Computed values

Pd7Cu2Au3 (#69) / r2SCAN / mean Bader charge (Pd) -0.01 e / mean Bader charge (Cu) 0.38 e / mean Bader charge (Au) -0.22 e
TlHg2InBr8 (#2) / r2SCAN+rVV10 / mean Bader charge (Tl) 0.71 e / mean Bader charge (Hg) 0.74 e / mean Bader charge (In) 1.52 e / mean Bader charge (Br) -0.46 e
pilsenite (Bi4Te3) (#166) / r2SCAN+rVV10 / mean Bader charge (Bi) 0.40 e / mean Bader charge (Te) -0.53 e
CuMgScSe3 (#11) / r2SCAN / mean Bader charge (Cu) 0.24 e / mean Bader charge (Mg) 1.70 e / mean Bader charge (Sc) 1.78 e / mean Bader charge (Se) -1.24 e
NbRu5Si4 (#123) / r2SCAN / mean Bader charge (Nb) 1.03 e / mean Bader charge (Ru) -0.86 e / mean Bader charge (Si) 0.82 e
TiIn2 (#123) / r2SCAN / mean Bader charge (Ti) 0.89 e / mean Bader charge (In) -0.45 e
Fr2YInI6 (#225) / r2SCAN+rVV10 / mean Bader charge (Fr) 0.88 e / mean Bader charge (Y) 1.95 e / mean Bader charge (In) 0.66 e / mean Bader charge (I) -0.73 e
La8AgGa2 (C2/m) / r2SCAN / mean Bader charge (La) 0.66 e / mean Bader charge (Ag) -1.75 e / mean Bader charge (Ga) -1.78 e
BaBi5 (#71) / r2SCAN+rVV10 / mean Bader charge (Ba) 1.23 e / mean Bader charge (Bi) -0.25 e
CsCaYBr6 (P-31c) / r2SCAN+rVV10 / mean Bader charge (Cs) 0.88 e / mean Bader charge (Ca) 1.56 e / mean Bader charge (Y) 2.10 e / mean Bader charge (Br) -0.76 e
Hf3Rh2CuAl3 (P-62m) / r2SCAN / mean Bader charge (Hf) 1.59 e / mean Bader charge (Rh) -2.52 e / mean Bader charge (Cu) -2.63 e / mean Bader charge (Al) 0.97 e
Mg3FeRh4 (#47) / r2SCAN / mean Bader charge (Mg) 1.59 e / mean Bader charge (Fe) 0.64 e / mean Bader charge (Rh) -1.35 e
Mn3Pt12In (P4/mmm) / r2SCAN / mean Bader charge (Mn) 1.13 e / mean Bader charge (Pt) -0.38 e / mean Bader charge (In) 1.14 e
Sc3Mg2Cu (#123) / r2SCAN / mean Bader charge (Sc) 1.07 e / mean Bader charge (Mg) -0.53 e / mean Bader charge (Cu) -2.15 e
YScPdCu (#216) / r2SCAN / mean Bader charge (Y) 1.61 e / mean Bader charge (Sc) 1.52 e / mean Bader charge (Pd) -1.88 e / mean Bader charge (Cu) -1.25 e
La4MnOSe6 (#186) / r2SCAN / mean Bader charge (La) 1.91 e / mean Bader charge (Mn) 1.12 e / mean Bader charge (O) -1.38 e / mean Bader charge (Se) -1.23 e